Computed values

Task: estimate the DFT (r2SCAN) result for LaVOTe2 (space group C2/m).
Answer: theoretical band gap 0.00 eV

Task: estimate the perturbation theory for the dielectric response (r2SCAN) result for Zn₃SbBr₃ (space group Pmm2).
Answer: electronic permittivity behind the polarons 5.02

Q: What does a learned potential, which relaxed it where DFT didn't give for LuSc₆Rh₃ (space group P4/mmm)?
A: The volume, as a learned potential alone relaxes it is 20.07 Å³ per atom, the formation energy, as a learned potential alone relaxes it is -0.596 eV per atom and the energy above rivals, as a learned potential alone relaxes it is 54 meV per atom.

Task: estimate the DFT (r2SCAN) result for GeBiSb₃Te₇ (space group P3m1).
Answer: theoretical band gap 0.24 eV

Task: estimate the DFT (PBEsol) result for zinc oxide (under uniaxial strain of +2.25% in the [0001] direction, other dimensions fixed).
Answer: energy relative to the unstrained cell 2.994 meV/atom and uniaxial stress, positive in tension 4.907 GPa

Q: What does DFT (PBEsol) give for rutile ZnF2 (space group P42/mnm) (at 4 GPa) (remark: without LO-TO splitting)?
A: The top optical phonon is 537 cm⁻¹.
Experiment gives ZnF2 (rutile, P42/mnm) at ambient pressure a highest zone-centre phonon of 522 cm⁻¹ (single crystal, B2g, Raman).

Task: estimate the DFT (r2SCAN) result for Ni₆Ge₂P (space group I4/mmm).
Answer: net moment 0.00 μB per atom

Q: What does SevenNet-l3i5+D3(BJ) (machine-learned potential) give for a freestanding sheet of rhombohedral antimony selenide (layer number N = 1)?
A: The cleavage energy is 0.45 J/m².

Q: What does DFT (PBE) give for Cs₃Tl₂InBi₂ (space group Cmcm)?
A: The density is 5.37 g/cm³ and the cohesive energy is 1.97 eV/atom.

Task: estimate the DFT (r2SCAN) result for TaVO₄ (space group C2/m).
Answer: volume 11.1 Å³ per atom

Task: estimate the DFT (LDA) result for a sheet of 1T-PtSe2 (space group P-3m1) (3 layers).
Answer: cleavage energy 0.45 J/m²

Q: What does HSE06@PBE give for a freestanding sheet of AsSbSe₂Te (bilayer, 180° twist, Se on top of As) (remark: doubtful)?
A: The ionization potential is 5.36 eV.